Boltzmann equation in the hybrid HSE06, with Sc's mass set to 175 predicts that delafossite copper scandium oxide (R$\bar{3}$m, #166) (temperature: 300, mass of: Sc, mass: 175.0) has an orientationally averaged κ$_{ph}$ at T = 300 K from the BTE with HSE06 force constants and an artificial mass for one element of 27.03 W/mK, a largest eigenvalue of the κ$_{l}$ tensor at 300 K (Peierls–Boltzmann equation, HSE06, mass of one species rescaled) of 37.33 W/mK, a phonon thermal conductivity κ$_{ph}$ in the lowest-κ direction at 300 K, from the Boltzmann equation with the HSE06 hybrid functional and a modified mass for one element of 21.87 W/mK, a phonon thermal conductivity anisotropy (highest/lowest direction) at 300 K from the Boltzmann equation in HSE06, with mass substitution on one element of 1.71, an isotopically pure κ$_{lat}$ at 300 K (orientational average, phonon BTE, HSE06, mass substitution on one element) of 27.27 W/mK and an average fractional linewidth Γ/ω at T = 300 K from the HSE06 phonon BTE with a fictitious mass for one atomic species of 1.39 %.